Crystal & Symmetry & Theory & Remark & Result \\
\hline
rock-salt EuS & Fm3̄m & HSE06 & - & net moment 7.0 μB/formula unit \\
rhombohedral PdFe & R3̄m & WC & - & total spin moment 3.18 μB/formula unit \\
trigonal Pb₂CdF₆ & P3̄m1 & HSE06 & - & magnetic moment per formula unit 0.00 μB \\
monoclinic Ca₈Sn₂Bi & C2/m & r2SCAN & - & net magnetic moment 0.00 μB/formula unit \\
(SCl2)(SF6)(Cl2)2 & P1 & r²SCAN+D4 & - & total spin moment 0.00 μB per formula unit \\
orthorhombic HfSi₆ & Immm & r2SCAN & - & magnetic moment per formula unit 0.00 μB \\
monoclinic CuBi₂F₈ & C2/m & PBEsol+SOC & another spin order may be lower & total spin moment 1.00 μB per formula unit \\
O1-CoO₂ & - & r2SCAN & the magnetic order is undecided & total magnetic moment 0.00 μB per formula unit \\
trigonal NiTa₂O₆ & P321 & r²SCANh & - & net moment 0.00 μB per formula unit \\
La2NiMnO6 & P63/mmc & r²SCAN+rVV10 & - & net moment 5.0 μB/formula unit \\
CaFeO2 & P4/mmm & rMS-RPBEl & other calculations of this phase find no net moment & net magnetic moment 3.49 μB per formula unit \\
gamma-Be₂(BO₃)F & - & r2SCAN & - & total spin moment per formula unit 0.00 μB \\
β-LiPb & Pm-3m & PBE & - & total spin moment 0.00 μB/formula unit \\
tetragonal Y₂Ru₅Ga₉ & I4/mmm & r2SCAN & - & net magnetic moment 0.00 μB/formula unit \\
Sr2Fe2OSe2F2 & I4/mmm & HSE06 & other calculations of this phase find no net moment & total spin moment 8.00 μB/formula unit \\
GdCoPd12 & Fm-3c & PBE+U & another spin order may be lower & net magnetic moment 2.42 μB/formula unit \\